Calculated properties

Calculations on Ba4Te3F2 (space group C2/m) with r2SCAN+rVV10 yield a single-crystal elastic constant C44 of 13.0 GPa, a single-crystal elastic constant C55 of 20.5 GPa, a single-crystal elastic constant C66 of 22.3 GPa, a single-crystal elastic constant C15 of 4.0 GPa, a single-crystal elastic constant C25 of 4.2 GPa and a single-crystal elastic constant C35 of 0.6 GPa. With r²SCAN, we obtain for orthorhombic Au₂Ba₅Rh₂ (space group Cmce) a DOS(E_F) (with SOC) of 0.66 per eV per atom. With r2SCAN+rVV10, we obtain for Ca3Bi2O (space group Cmcm) a CIELAB lightness L* of 70, a CIELAB red-green coordinate a* of -6, a colour coordinate b* of 19 and a chroma in the CIE L*a*b* colour space of 20. With r2SCAN+rVV10, we obtain for RbSn2Br5 (space group I4/mcm) (remark: has imaginary modes; without LO-TO splitting) a highest-frequency Γ mode without LO–TO splitting of 179 cm^-1. Calculations on the 189Os nuclear gamma resonance (NGR) spectrum of monoclinic Ba₂N₄Os (space group P2₁/m) with r²SCAN yield an Os isomer shift relative to a ¹⁸⁹Ir source of -3.65 mm/s. Calculations on monoclinic Bi₃O₁₆SbV₄ (space group P2) with vdW-DF-C09 (remark: doubtful) yield a hole effective mass m_h* harmonically averaged over directions of 1.670 m_e. With r2SCAN+U, we obtain for 8H hexagonal perovskite Ba₂CrO₆Ta (evaluated at temperature T = 600 K) a cutoff frequency for 50% of the phonon heat transport of 64 cm^-1 and a cutoff frequency for 90% of the phonon heat transport of 276 cm^-1. Calculations on hexagonal AsCV₂ (space group P6₃/mmc) with r2SCAN, with independent particles yield an extinction coefficient κ of the film at a wavelength of 193 nm of 2.33 and a refractive index n of the film at 193 nm of 1.82. With v2-sregTM, we obtain for CuAl2-type NiZr₂ a DOS near E_F (about ±0.2 eV) of 1.036 states/eV per atom. Calculations on cubic perovskite BaO₃Ru (space group Pm3̄m) with r²SCAN (remark: may be too low, without LO-TO splitting) yield a highest phonon frequency ω_max of 613 cm^-1. With r²SCAN, we obtain for tetragonal NPtTaV₂ (space group P4/mmm) a ρλ along the worst axis of 22.1 ×10⁻¹⁶ Ω m². Calculations on orthorhombic Pt₃S₈Ta₂ (space group Pbam) with r²SCAN yield a vibrational free energy F_vib at T = 50 K of 44 meV/atom, a vibrational free energy F_vib at T = 100 K of 41 meV/atom, a vibrational free energy F_vib at T = 200 K of 26 meV/atom, a vibrational free energy F_vib at T = 298 K of 2 meV/atom, a vibrational free energy F_vib at T = 600 K of -111 meV/atom and a vibrational free energy F_vib at T = 1000 K of -321 meV/atom. With r²SCAN, we obtain for tetragonal BaInPdSn₂ (space group I4mm) an E_form of -0.66 eV per atom. Calculations on tetragonal Al₂HfRh₃ (space group P4/mmm) with r²SCAN (remark: metallic, and in good metals electrons carry most of the heat) yield a Pugh's ratio B/G of 2.14, a longitudinal sound velocity of 5.69 km/s, a transverse sound velocity of 3.05 km/s, a v_m of 3.41 km/s, a θ_D of 416 K and a minimum lattice thermal conductivity κ_min of 1.1 W m⁻¹ K⁻¹. With HSE, we obtain for TeSe5 (space group C2) a calculated E_g^dir of 1.49 eV. Calculations on rhombohedral CuIr₃ (space group R3̄m) with r²SCAN yield a DOS(E_F) (with SOC) of 0.75 per eV per atom and an atomisation energy per atom including spin-orbit effects of 5.73 eV per atom. Calculations on orthorhombic BiPd₅ (space group Cmme) (under uniaxial strain of +1.5% in the [100] direction) with HSE yield a DOS near E_F (about ±0.4 eV) of 0.407 states/eV per atom, a total energy per atom referenced to zero strain of 1.096 meV/atom and an axial stress under uniaxial loading (tensile positive) of 1.422 GPa. Calculations on orthorhombic C₄H₄Mo₂N₂O₆ (space group Pbca) with r2SCAN+rVV10 yield a N 2p PDOS per atom integrated over occupied states of 3.6, an occupied N 2p band center relative to the valence band maximum of -4.38 eV, a H 1s PDOS per atom integrated over occupied states of 0.7 and an occupied H 1s band center relative to the valence band maximum of -5.84 eV. Calculations on orthorhombic La₂PdSn (space group Amm2) with r²SCAN yield an ε″ (interband, 3 eV) of 10 and an ε″ (interband, 5 eV) of 8.5. With r²SCAN, we obtain for a neutral Fe monovacancy in oP10-B₄Fe (Fe-rich regime) an E_f of 1.28 eV. With r²SCAN, we obtain for cubic HfNi₂Zn (space group Fm3̄m) (remark: metallic, and in good metals electrons carry most of the heat) a Pugh's ratio B/G of 3.25, a longitudinal sound velocity of 4.65 km/s, a transverse sound velocity of 2.17 km/s, a v_m of 2.45 km/s, a θ_D of 306 K and a minimum lattice thermal conductivity κ_min of 0.88 W m⁻¹ K⁻¹. Calculations on rhombohedral CdPb₃Se₄ (space group R3̄m) with r2SCAN+rVV10 yield a m_e* of 0.22 m_e. With r2SCAN+rVV10 with HSE06 band edges, we obtain for B₆O(0001) (R3̄m)/Si₂N₂O(110) (Cmc2₁) a hole barrier from the film into the substrate of 0.59 eV and an electron barrier from the substrate into the film of -3.25 eV. With r2SCAN+rVV10, we obtain for triclinic C₁₃H₁₉ClINO (space group P1̄) a mean atoms-in-molecules (AIM) charge on C of 0.11 e, a mean atoms-in-molecules (AIM) charge on H of 0.09 e, a mean atoms-in-molecules (AIM) charge on O of -1.18 e, a mean atoms-in-molecules (AIM) charge on N of -1.07 e, a mean atoms-in-molecules (AIM) charge on I of -0.71 e and a mean atoms-in-molecules (AIM) charge on Cl of -0.25 e.